DFT results

At the r2SCAN+rVV10 level, Mg(NO3)2·2H2O in P21/c shows an energy of formation of -1.05 eV per atom. Experiment gives it a formation enthalpy of -336.62 kcal/mol for Mg(NO3)2(H2O)2 (298 K).

According to GGA-PBEsol, RaInO6I in No. 149 (same cell size and shape as RaAlO6I) (remark: without LO-TO splitting) has a top optical phonon of 725 cm⁻¹.

At the r2SCAN+rVV10 level, Bi2O2Se (bismuth oxyselenide) in No. 139 shows an elongation of the equilibrium shape of 1, a flatness of the equilibrium shape of 1.075, a share of the equilibrium shape on its main form of face of 31 %, a mean surface energy of the equilibrium shape of 0.68 J/m², a formation energy of a 5 nm particle of -1.020 eV per atom and a sphericity of the equilibrium shape of 0.97.

At the r2SCAN+rVV10 level, Y2SiCl2 in P-3m1 shows a mean phonon frequency (Y) of 140 cm-1, a mean phonon frequency (Si) of 279 cm-1 and a mean phonon frequency (Cl) of 159 cm-1.

At the r2SCAN+rVV10 with HSE06 band edges level, Ia-3 Gd2O3(110) on P-43m Cu3NbSe4(110) (remark: 4f levels left out) shows a valence offset (film less substrate) of -1.55 eV and a conduction offset (film less substrate) of 1.69 eV.

At the GGA-PBEsol level, MgCdCoAs2O8 in No. 1 shows a density of 4.761 g/cm³, a mean distance to the nearest neighbour of 1.790 Å, a lattice constant a of 5.276 Å, a lattice constant b of 5.278 Å, a lattice constant c of 6.783 Å and a mean distance from Mg to its 5 nearest neighbours of 2.045 Å.

At the r2SCAN+rVV10 with HSE06 band edges level, the Nowotny–Juza LiZnN(110)/tetragonal GeO2(110) heterojunction, fit 2 shows a valence offset (film less substrate) of 3.44 eV and a conduction offset (film less substrate) of 1.59 eV.

At the RPA+ on r2SCAN's orbitals level, interstitial Au (Au_{i}) diffusion in hexagonal lanthanum oxide (q=-1) (remark: In r2SCAN a form with the displaced host atom further from the guest, or the host further rearranged, lies up to 0.2 eV below the lowest compact form; this method missed its lab check) shows a migration barrier (within the (0 0 1) plane) of 0.98 eV.

According to r2SCAN+U, Rb2Ni3InF12 in No. 166 has an electrons per atom (filled shells, In 5p) of 0.5, a band centre from the Fermi level (filled shells, In 5p) of -4.14 eV, an electrons per atom (filled shells, F 2p) of 5.7 and a band centre from the Fermi level (filled shells, F 2p) of -3.22 eV.

At the r²SCAN level, LaScGa6 in No. 123 shows a plasma frequency of 5.87 eV, a rms Fermi velocity of 7.47 ×10⁵ m/s, a resistivity times mean free path of 11.6 ×10⁻¹⁶ Ω m², a lowest plasma frequency of 5.80 eV, a highest plasma frequency of 6.00 eV and a resistivity times mean free path along best axis of 10.9 ×10⁻¹⁶ Ω m².

According to GGA-PBEsol, Ba2AlAu in No. 38 has a lowest optical phonon at the zone centre (negative if imaginary) of 28.65 cm⁻¹, an electron-phonon coupling constant λ of 0.903 and an electrons' mean free path at 300 K of 2.804 nm.

At the r2SCAN+U+rVV10 level, Rb2NaCrI6 in No. 12 shows an electron density of states mass of 6.6 m_e, an effective density of conduction states at 300 K of 4.3e+20 per cm³, a distance to the next conduction band of its spin of 0.00 eV, a hole mass of 1.3 m_e, a hole density of states mass of 2.5 m_e and an effective density of valence states at 300 K of 9.6e+19 per cm³.

At the r²SCAN level, Hf2SbO2 in No. 139 shows a density of 11.04 g/cm³, an energy above competing phases of 107 meV/atom, a cohesive energy of 6.61 eV/atom and a states at Fermi level of 0.26 per eV per atom.

According to r2SCAN+rVV10 with HSE06 band edges, tetragonal Sn(110) on top of trigonal SnS2(0001) (remark: this method failed a lab check: a barrier's change between two metals on one substrate) has an electron barrier of 0.25 eV and a hole barrier of 2.03 eV.

At the HSE level, AuInGa2 in P4/mmm shows a lowest optical phonon at the zone centre (negative if imaginary) of -28.01 cm⁻¹.

At the r2SCAN+SOC level, TaNi4Pt in No. 216 shows an orbital moments (spins along a, Ni) of 0.012 μB and an orbital moments (spins along a, Pt) of 0.013 μB.

At the r2SCAN+D4 level, orthorhombic BaSi2 in Pnma (+0.5% uniaxial strain along [001]) shows a calculated band gap of 1.03 eV. When unstrained BaSi2 (orthorhombic, BaSi2 type, Pnma) is measured, the band gap is 1.3 eV (300 K, indirect; one of two listed values).

According to r²SCAN, SrAu11Ge in No. 12 has a states at Fermi level with spin-orbit coupling of 0.29 per eV per atom.

According to r2SCAN+rVV10, LiInTeSe in Cc has a field gradient Vzz (Li) of 0.057 ×10²¹ V/m², a field gradient's asymmetry (Li) of 0.93, a quadrupole coupling size (Li) of 0.056 MHz, a highest NQR line (Li) of 0.032 MHz, a field gradient Vzz (In) of 0.62 ×10²¹ V/m² and a field gradient's asymmetry (In) of 0.55.

At the HSE level, RbURuO6 in Imma shows a calculated least direct gap of 2.16 eV.

According to r²SCAN, GdTi6Sn4 in No. 166 has a states at the Fermi level of 0.58 per eV per atom.

At the r²SCAN level, Y3Ga3AlGe2 in No. 189 shows a field gradient Vzz (Al) of 0.34 ×10²¹ V/m², a field gradient's asymmetry (Al) of 0.00, a quadrupole coupling size (Al) of 1.21 MHz, a highest NQR line (Al) of 0.363 MHz, a field gradient Vzz (Ge) of -11.7 ×10²¹ V/m² and a field gradient's asymmetry (Ge) of 0.00.

At the GGA-PBEsol level, a Pd dopant on a Sc site in rock-salt scandium monoselenide (1/16 substitution) shows a density of states within about 0.4 eV of the Fermi level of 0.567 states/eV per atom.

According to r2SCAN+SOC, free carriers (electrons) in K2TiHF7 in No. 11 (remark: The electrons are so heavy that they may hop rather than move in bands, which the calculation assumes) has a Seebeck coefficient at 900 K (doping 1e+18 per cm³) of -927 μV/K, a Seebeck coefficient at 900 K (doping 1e+19 per cm³) of -729 μV/K, a Seebeck coefficient at 900 K (doping 1e+20 per cm³) of -530 μV/K and a Seebeck coefficient at 900 K (doping 1e+21 per cm³) of -330 μV/K.